Calculations on monoclinic Ca₂HoTaO₆ (P2₁/c, #14) (T = 600 K) with r2SCAN yield a median heat-carrier MFP of 9.9 nm, a median group velocity vg of the heat carriers of 2.9 km/s and a median phonon scattering time for heat-carrying modes of 2.8 ps.
Calculations on Np2BrCl5 (Pm) with r2SCAN+rVV10 yield an E_f of -2.43 eV/atom.
Calculations on trigonal NaFeO₆I (P312, #149) with MACE-MPA-0+D3(BJ) (machine-learned potential) yield a bulk elastic modulus of 73 GPa.
With r2SCAN, we obtain for triclinic Sc(SeO₃)(OH) (P1̄, #2) an average net Bader charge per Sc atom of 2.18 e, an average net Bader charge per H atom of 0.62 e, an average net Bader charge per Se atom of 2.09 e and an average net Bader charge per O atom of -1.22 e.
With HSE06, we obtain for a (112̄0)-oriented surface of rhombohedral CsReF₆ (R3̄, #148) (8.0 Å thick film) a magnetic moment per atom of 0.25 Bohr magnetons per atom.
Calculations on rhombohedral IrAuCu₂ (R3m, #160) (lattice fixed to that of NiAuCu₂) with r2SCAN yield a lowest optical phonon frequency at Γ (imaginary shown as negative) of 63.00 cm-1.
With r2SCAN, we obtain for cubic Tm₃Au₃Sb₄ (I4̄3d, #220) (T = 300 K) a cutoff frequency for 50% of the phonon heat transport of 25 cm-1 and a cutoff frequency for 90% of the phonon heat transport of 69 cm-1.
With HSE06, we obtain for triclinic C₁₆H₁₂BrFO₂S (P1̄, #2) a calculated energy band gap of 4.41 eV.
With HSE06, we obtain for KTlAgCl3 (P21/m) a calculated Eg^dir of 3.52 eV, a calculated E_gap with SO coupling of 3.44 eV and a calculated direct band gap with SOC of 3.46 eV.
With vdW-DF-cx, we obtain for trigonal Sr₂MnZnO₂SeS (P3m1, #156) a maximum spin magnetic moment on a single atom of 4.404 μB.
Calculations on Zn incorporated on the Mg sublattice (Zn_Mg) in rutile magnesium fluoride with r2SCAN with HSE06 band edges yield an ε(0/+1) − Ev of 2.15 eV, an Ec − ε(0/+1) of 7.32 eV and an ε(-2/0) − Ev of 9.21 eV.
Calculations on LaAuZn2Al (Imm2) with r2SCAN yield a first-neighbor distance r(Zn–Zn) of 2.55 angstrom, a shortest Au–Al distance of 2.59 angstrom, a shortest Au–Zn distance of 2.59 angstrom and a shortest La–Zn distance of 3.29 angstrom.